According to SevenNet-l3i5 (machine-learned potential), HfZrSn<sub>2</sub>As<sub>2</sub> (space group I-4m2) has an enthalpy of formation of -0.61 eV per atom.